{"formula": "beta-cristobalite SiO2", "sg": "#122", "xc": "PET-MAD-S 1.6 (machine-learned potential)", "cell volume [Å³]": 179.7, "number of atoms in the cell": 12}
{"formula": "titanium tungsten niobium oxide TiW2NbO8", "sg": "#47", "xc": "SevenNet-l3i5 (machine-learned potential)", "remark": "doubtful: it relaxed to a cell whose proportions differ from the given one's by over 8%", "cell volume [Å³]": 144.1, "number of formula units Z": 1}
{"formula": "MgZnSi2P4", "sg": "#82", "xc": "r2SCAN meta-GGA", "cell volume [Å³]": 318.6, "number of formula units Z": 2, "volume per atom [Å³]": 19.91}
{"formula": "neodymium copper tin sulfide Nd3CuSnS7", "sg": "#173", "xc": "DFT (PBEsol)", "cell volume [Å³]": 521.3, "number of atoms in the cell": 24}
{"formula": "Lu-Ni-Zn compound LuNiZn4", "sg": "#216", "xc": "r2SCAN meta-GGA", "cell volume (24 atoms) [Å³]": 362.3}
{"formula": "MgHg2Zn2Se5", "sg": "I-4m2", "xc": "vdW-DF3-opt2", "cell volume (20 atoms) [Å³]": 524.6}
{"formula": "niobium tungsten telluride NbWTe5", "sg": "#11", "xc": "rev-vdW-DF2", "cell volume (Z = 2) [Å³]": 377.5}
{"formula": "indium aluminum antimonide In3Al2Sb5", "sg": "#119", "xc": "PBEsol+D3(BJ)", "cell volume [Å³]": 627.1, "number of formula units Z": 2, "volume per atom [Å³]": 31.36}